DFT results

Within PBEsol, GaB4P4Sb (I-4) is found to have a bulk modulus of 134 GPa.